First-principles data

cubic F6GeHf (Fm-3m, cubic) by DFT-r2SCAN → incompressibility 65 GPa
rhombohedral Al3B4O12Pb (R32, rhombohedral) by DFT-r2SCAN → 6s-projected local density of states at the Fermi level per eV per lead atom 0.70, 6p-projected local density of states at the Fermi level per eV per lead atom 0.007, 3p-projected local density of states at the Fermi level per eV per aluminum atom 0.007, 2p-projected local density of states at the Fermi level per eV per boron atom 0.007, 2p-projected local density of states at the Fermi level per eV per oxygen atom 0.11
triclinic C18H30Br2N6O8 (P-1, triclinic) by r2SCAN+rVV10 → nearest-neighbour H–Br distance 2.31 Å
triclinic B2F8H6N2 (P-1, triclinic) by r2SCAN+rVV10 → m_e* 1.70 m0
rhombohedral N2TiV (R-3m, rhombohedral), -2.4% uniaxial strain along [11-20] by DFT-r2SCAN → near-Fermi-level density of states (DOS, window half-width ≈ 0.2 eV) 0.524 states/eV per atom, Fermi velocity averaged over the Fermi surface 4.845 10⁵ m/s, energy difference ΔE with respect to the unstrained lattice 8.278 meV/atom, uniaxial normal stress (compression negative) -11.91 GPa
tetragonal ordered Mg0.25Zn0.75Se (I-42m, tetragonal) by DFT-r2SCAN → temperature derivative of thermal pressure in the a direction at 300 K 1.3 MPa/K, thermal pressure coefficient along the b axis at 300 K 1.3 MPa/K, thermal pressure coefficient along the c axis at 300 K 1.3 MPa/K
TlBaBiBr6 (P-31c) by r2SCAN+rVV10 → EFG tensor eigenvalue V_zz for Tl 3.87 ×10²¹ V/m², thallium electric field gradient (EFG) asymmetry parameter 0.00, EFG tensor eigenvalue V_zz for Ba 5.15 ×10²¹ V/m², barium electric field gradient (EFG) asymmetry parameter 0.00, size of the Ba NMR quadrupolar coupling C_Q 29.4 MHz, highest zero-field quadrupole resonance frequency of the Ba nuclei 14.7 MHz
trigonal Fe2O6Y (P-31m, trigonal) by DFT (LDA) → net magnetization 0.55 μ_B/atom
vanadocene (C10H10V) by r2SCAN+rVV10 → mean Bader atomic volume of vanadium 14.1 Å³, mean Bader atomic volume of carbon 11.5 Å³, mean Bader atomic volume of hydrogen 6.6 Å³
trigonal Ag2HfS6Sc2 (P-31m, trigonal), conduction electrons by HSE06 + SOC → S at carrier concentration 1e+18 cm⁻³ and T = 300 K -564 uV/K, S at carrier concentration 1e+19 cm⁻³ and T = 300 K -367 uV/K, S at carrier concentration 1e+20 cm⁻³ and T = 300 K -181 uV/K, S at carrier concentration 1e+21 cm⁻³ and T = 300 K -51 uV/K
hexagonal AlNi3Ta2 (P63/mmc, hexagonal) by DFT-r2SCAN → formation energy from the elements -0.39 eV per atom
orthorhombic BaNb2O6 (C2221, orthorhombic), (110)-oriented surface, terminated by 2 O over Ba, from the bulk band edges by DFT-r2SCAN → surface electron affinity (EA) 3.03 eV